First-principles data

We ran MACE-MPA-0+D3(BJ) (machine-learned potential) on In2GaTeSe2 (Cm) and found that its cell volume is 712.9 Å³ and its number of formula units Z is 4.
When orthorhombic SrHfO<sub>3</sub> (Pnma, #62) is calculated with DFT-PBE, the cell volume (20 atoms) is 279.0 Å³.
We ran DFT-PBE on beta-TaON (P21/c) and found that its cell volume is 130.4 Å³ and its number of atoms in the cell is 12.
We ran DFT-r2SCAN on BaBS3 (P21/c) and found that its cell volume is 517.8 Å³ and its number of atoms in the cell is 20.